orthorhombic Mo2AsP (Pmm2, #25), (1,1) superlattice by DFT (PBEsol) -> elastic-constant Debye temperature TD 521.5 K
rhombohedral In2BiTe (indium bismuth telluride) (R-3m, #166) by HSE06 hybrid DFT -> elastic-constant Debye temperature TD 165.5 K
Au3InSb2 (Cmcm) by PET-OMat-S (machine-learned potential) -> elastic-constant Debye temperature TD 128.7 K